Computed values

Task: estimate the r2SCAN result for MgZn$_{6}$Ga$_{2}$ (Immm).
Answer: reflectance at a wavelength of 450 nm 83 %, reflectance at a wavelength of 550 nm 85 %, reflectance at a wavelength of 633 nm 86 % and reflectance at a wavelength of 650 nm 86 %

Q: What does r2SCAN give for Pt$_{2}$Zn (I4/mmm)?
A: The reflectance at a wavelength of 450 nm is 54 %, the reflectance at a wavelength of 550 nm is 61 %, the reflectance at a wavelength of 633 nm is 64 % and the reflectance at a wavelength of 650 nm is 64 %.

Q: What does r2SCAN give for Ca$_{2}$Rh$_{3}$Ge (R-3m)?
A: The reflectance at a wavelength of 450 nm is 58 %, the reflectance at a wavelength of 550 nm is 61 %, the reflectance at a wavelength of 633 nm is 62 % and the reflectance at a wavelength of 650 nm is 62 %.

Task: estimate the r2SCAN+rVV10 result for Ac$_{2}$Rh (R-3m).
Answer: reflectance at a wavelength of 450 nm 52 %, reflectance at a wavelength of 550 nm 46 %, reflectance at a wavelength of 633 nm 54 % and reflectance at a wavelength of 650 nm 54 %

Task: estimate the r2SCAN result for Sc$_{5}$TiRh$_{6}$ (Cmmm).
Answer: reflectance at a wavelength of 450 nm 35 %, reflectance at a wavelength of 550 nm 41 %, reflectance at a wavelength of 633 nm 53 % and reflectance at a wavelength of 650 nm 55 %

Q: What does r2SCAN give for BaIrAl$_{3}$ (Pm-3m)?
A: The reflectance at a wavelength of 450 nm is 51 %, the reflectance at a wavelength of 550 nm is 44 %, the reflectance at a wavelength of 633 nm is 41 % and the reflectance at a wavelength of 650 nm is 40 %.

Q: What does r2SCAN give for CaAg$_{4}$Au$_{4}$ (I4/mmm)?
A: The reflectance at a wavelength of 450 nm is 62 %, the reflectance at a wavelength of 550 nm is 73 %, the reflectance at a wavelength of 633 nm is 77 % and the reflectance at a wavelength of 650 nm is 77 %.

Task: estimate the r2SCAN result for Ni$_{6}$AlGe (P4/mmm).
Answer: reflectance at a wavelength of 450 nm 54 %, reflectance at a wavelength of 550 nm 61 %, reflectance at a wavelength of 633 nm 64 % and reflectance at a wavelength of 650 nm 65 %